Computed values

Cu2ZnAl (Pmm2) / DFT (r2SCAN) / NN Cu–Al separation 2.56 Å / NN Cu–Zn separation 2.57 Å
Sr₂Pt₄GeAs₃ (P4̄m2) / DFT (r2SCAN) / 4d-projected local density of states at the Fermi level per eV per strontium atom 0.39 / 5d-projected local density of states at the Fermi level per eV per platinum atom 0.46 / 4s-projected local density of states at the Fermi level per eV per germanium atom 0.14 / 4p-projected local density of states at the Fermi level per eV per germanium atom 0.35 / 4s-projected local density of states at the Fermi level per eV per arsenic atom 0.076 / 4p-projected local density of states at the Fermi level per eV per arsenic atom 0.52
SrAl2 (Imma) / DFT (r2SCAN) / highest phonon energy ħω_max 38 meV
Fe₉Ge (C2/m), at 10 GPa / PET-OMat-S (machine-learned potential) / lowest zone-center optical phonon frequency (negative if imaginary) 154.1 1/cm
(010) Ga₄N₂PAs surface (Cm), t_film = 5.3 Å / DFT-PBEsol / surface energy 0.54 J m-2
Ag₂SCl₆ (C2/m) / DFT (LDA) / calculated minimum direct energy gap 1.562 eV
SrCa2B18 (P4/mmm) / DFT (r2SCAN) / ε1 at 633 nm 10 / imaginary part of the dielectric constant at a wavelength of 633 nm 0.13
Li₂₇Cr₄N₁₆ (I4̄3m), double counting: fixed, bands: r2scan, kelvin: 600 / r²SCAN+DMFT at 600 K with a fixed double counting, paramagnetic / DMFT bandgap Eg in the PM phase 0.0 eV / largest long-lived local moment of the paramagnet along a single axis from dynamical mean-field theory 0.67 μ_B / largest unscreened (instantaneous) local moment along one axis within DMFT 1.82 μ_B
TiNiCoAl (F-43m), at 8 GPa / DFT-PBEsol / DOS within ~0.2 eV of EF 0.876 states/eV per atom / avg. Fermi velocity vF 2.712 10⁵ m/s
Te₄O₉ (R3̄), p-type carriers / r²SCAN with spin–orbit coupling / thermopower S with 1e+18 carriers/cm³ at 900 K 808 μV K⁻¹ / thermopower S with 1e+19 carriers/cm³ at 900 K 609 μV K⁻¹ / thermopower S with 1e+20 carriers/cm³ at 900 K 411 μV K⁻¹ / thermopower S with 1e+21 carriers/cm³ at 900 K 212 μV K⁻¹
(011̄2) Nb₂O₃ surface (R3̄), terminated by NbO (out of NbO₂) over O (out of NbO₂) and NbO / DFT (r2SCAN) / lowest empty surface level below the bottom of the conduction band 0.16 eV / mean in-plane tensile surface stress 0.2 N/m
Pd3Te4 (Fd-3m) / DFT (r2SCAN) / intrinsic resistivity at 300 K 40.0 μΩ·cm
Ge₂Si₃C₂ (R3m), at 4 GPa / GFN1-xTB (tight binding) / cell volume per atom 15.8 A^3/atom
CaLaCuSeS₂ (Cmcm) / DFT (r2SCAN) / Pugh's ratio B/G 2.28 / longitudinal wave velocity 4.14 km/s / S-wave velocity VS 2.18 km/s / mean sound velocity vm 2.44 km/s / ΘD 252 K / amorphous limit of the lattice thermal conductivity 0.57 W/mK
LiNi₂H₄ (Cmcm) / DFT (r2SCAN) / formation enthalpy -0.18 eV per atom
Sr₂MnO₃F (P4/nmm) / r²SCAN+U / average electron effective mass 1.30 mₑ
C₆H₃Cl₂OTl (P2₁/c), V_C, Wyckoff position 4e at (0.46, 0.19, 0.6) / hybrid DFT (HSE06) (remark: further charges may be stable) / (+1/0) CTL above the VBM 0.39 eV / (+1/0) CTL below the CBM 3.40 eV
Ti10VSb5 (I422) / DFT (r2SCAN) / size of the spin moment per vanadium atom with spin-orbit interaction included 1.14 μ_B
YPt₂Sn (P6₃/mmc) / DFT (r2SCAN) / relative change in cell parameter a (%) for a relative volume change of 1% 0.27 / percent c-axis strain at 1% volumetric strain 0.47
V₂MoCo (P4/mmm) / DFT (r2SCAN) / shear elastic modulus 102 GPa / Young's modulus (Y) 264 GPa / transverse contraction ratio 0.30 / mass density 8.10 g cm⁻³ / bulk modulus under hydrostatic loading 218 GPa / universal anisotropic index 0.05
amorphous Si51B25Zr24 oxynitride with 24% N / r²SCAN+rVV10 (remark: a learned potential made the glass) / longitudinal acoustic velocity 6.13 km/s / transverse sound velocity 3.48 km/s
CuAlGeSe₄ (I4̄) / DFT (r2SCAN) / wavenumber of the highest-lying longitudinal polar phonon 374 1/cm
(112̄0) CoPtNi₃ surface (R3m), t_film = 5.1 Å / DFT (LDA) / net magnetization 0.82 Bohr magnetons per atom
Zn₂Ga₃Al₆ (R3̄m), neutral V_Ga (site 1 of 2), 44-atom cell, μi = μi(pure element) / vdW-DF2 (remark: doubtful: it includes the strain energy of another functional's geometry) / defect formation enthalpy ΔHf -0.86 eV
CuInSnTe₂Se₂ (P1) / hybrid DFT (HSE06) / enthalpy of mixing ΔH_mix from the I4̄ end members CuInSnTe₄ and CuInSnSe₄ 6.509 meV/atom
SrMgIr2Si (P4/nmm) / DFT (r2SCAN) / absorption cross section per particle volume (C_abs/V) for a small sphere immersed in water, 400 to 700 nm 16 μm²/μm³ / absorption cross section per particle volume (C_abs/V) for a small sphere immersed in water, 700 to 1350 nm 5.0 μm²/μm³
CdScAsS (R3m) / DFT-PBEsol / single-crystal elastic constant C13 47.66 GPa / single-crystal elastic constant C33 88.40 GPa / single-crystal elastic constant C44 8.14 GPa / Voigt-Reuss-Hill Poisson ratio ν_VRH 0.411 / speed of sound (longitudinal, polycrystalline) 4.128 km/s / polycrystalline shear wave velocity 1.606 km/s
Sb₃Se₄ (P6₃/m) / DFT-PBEsol (remark: without LO-TO splitting) / maximum zone-center phonon frequency (no LO-TO splitting) 194 1/cm
CoTa₈Se₈ (Pnma) / DFT (r2SCAN) / cell volume per atom 19.7 A^3/atom
ZrCu₄Al (P6/mmm) / DFT (r2SCAN) / hyperbolic window width 0.00 eV / average interband ε₂ between 800 and 2500 nm 36
scheelite-type YVO₄, under biaxial strain of -2.4% in the (100) plane / DFT (r2SCAN) (remark: doubtful) / mh* (harmonic average over directions) 2.010 mₑ
CaFePdGe₂ (I4̄m2) / DFT (r2SCAN) (remark: metallic, and in good metals electrons carry most of the heat) / Pugh's ratio B/G 2.15 / longitudinal wave velocity 4.82 km/s / S-wave velocity VS 2.58 km/s / mean sound velocity vm 2.88 km/s / ΘD 327 K / amorphous limit of the lattice thermal conductivity 0.80 W/mK